DFT results

r2SCANh gives CdMgSb$_2$ (P2$_1$/c, No. 14) a net magnetic moment per formula unit of 0.00 μB.
r2SCAN+U+rVV10 gives Cr2Ru2O11 (R32) a net magnetic moment per formula unit of 0.00 μB.
AM05 gives Al$_3$Cr (I4/mmm, No. 139) (remark: not the ground state) a net magnetic moment per formula unit of 1.00 μB.
r2SCAN+rVV10 gives NiMoO4 (Cmcm) (remark: other calculations of this phase find no net moment) a net magnetic moment per formula unit of 2.00 μB.
r2SCAN+rVV10 predicts that CrZn$_2$Cs$_2$Te$_4$ (C2/m, No. 12) has a net magnetic moment per formula unit of 0.00 μB.
r2SCAN+rVV10 gives SnAu$_2$ZnTeS$_3$ (Cm, No. 8) a net magnetic moment per formula unit of 0.00 μB.
r2SCAN+U predicts that MoTiNaO$_4$ (P2/m, No. 10) has a net magnetic moment per formula unit of 0.00 μB.
r2SCAN gives Ni$_2$WTaB$_2$ (P2$_1$/m, No. 11) a net magnetic moment per formula unit of 0.00 μB.
PBEsol gives Ni$_2$Fe$_3$ (C2/m, No. 12) a net magnetic moment per formula unit of 8.69 μB.
r2SCAN gives CsPuO2 (R-3m) a net magnetic moment per formula unit of 5.0 μB.
HSE06 predicts that OsNa$_2$Cl$_6$ (R$\bar{3}$, No. 148) (remark: other calculations of this phase find no net moment) has a net magnetic moment per formula unit of 2.00 μB.
r2SCAN predicts that SnZrO$_4$ (Cmmm, No. 65) has a net magnetic moment per formula unit of 0.00 μB.
r2SCAN+D4 gives zirconium(III) chloride (C2/m, No. 12) a net magnetic moment per formula unit of 0.00 μB.
r2SCAN+rVV10 predicts that ZnSiF6 (R-3) has a net magnetic moment per formula unit of 0.00 μB.
r2SCAN+rVV10 predicts that Bi$_2$La$_4$S$_9$ (Pnma, No. 62) has a net magnetic moment per formula unit of 0.00 μB.
PBEsol gives FeSrCO$_2$ (P4/mmm, No. 123) (remark: another spin order may be lower) a net magnetic moment per formula unit of 1.68 μB.
revPBE predicts that IrRu$_2$VO$_8$ (Pm, No. 6) has a net magnetic moment per formula unit of 0.46 μB.
r2SCAN predicts that YTeCl (P4/nmm, No. 129) has a net magnetic moment per formula unit of 0.00 μB.
r2SCAN+rVV10 predicts that rucklidgeite (PbBi2Te4) (R-3m) has a net magnetic moment per formula unit of 0.00 μB.
r2SCAN gives Al$_2$TiLa$_3$O$_9$ (P$\bar{3}$m1, No. 164) (remark: another spin order may be lower) a net magnetic moment per formula unit of 0.98 μB.
r2SCAN+rVV10 gives KScS$_2$O$_8$ (P$\bar{3}$, No. 147) a net magnetic moment per formula unit of 0.00 μB.
HSE06 predicts that tetragonal double perovskite GaSr$_2$SbO$_6$ has a net magnetic moment per formula unit of 0.00 μB.
PBE gives Ba2SnS4 (Ama2) a net magnetic moment per formula unit of 0.00 μB.
r2SCAN predicts that Zn$_2$MgSe$_2$S (P3m1, No. 156) has a net magnetic moment per formula unit of 0.00 μB.